{"formula": "LaIrAsO", "sg": "P4/nmm", "xc": "mBEEF", "unit cell volume [Å³]": 143.4, "number of formula units Z": 2, "volume per atom [Å³]": 17.93}
{"formula": "Ag4SiO4 (silver orthosilicate)", "sg": "P42/n, No. 86", "xc": "r²SCAN+rVV10", "unit cell volume (18 atoms) [Å³]": 255.2}
{"formula": "HfTi3C2N2", "sg": "P4/mmm", "xc": "SevenNet-0 (machine-learned potential)", "unit cell volume [Å³]": 84.44, "number of atoms in the cell": 8}
{"formula": "NbS4", "sg": "Ibam, No. 72", "xc": "HSEsol", "unit cell volume [Å³]": 975.6, "number of atoms in the cell": 40}
{"formula": "CrZr2Ge2", "sg": "P4/mbm, No. 127", "xc": "r²SCAN", "unit cell volume [Å³]": 180.6, "number of atoms in the cell": 10, "volume per atom [Å³]": 18.06}
{"formula": "Nb2TiC2", "sg": "Immm, No. 71", "xc": "SOGGA", "unit cell volume (10 atoms) [Å³]": 125.1}
{"formula": "Sn4AgMg5", "sg": "P4/mmm, No. 123", "xc": "GGA-PBEsol", "unit cell volume [Å³]": 221.7, "number of formula units Z": 1, "volume per atom [Å³]": 22.17}
{"formula": "ordered In0.2Ga0.8P", "sg": "I-4m2, No. 119", "xc": "HSE", "unit cell volume [Å³]": 426.5, "number of atoms in the cell": 20, "volume per atom [Å³]": 21.33}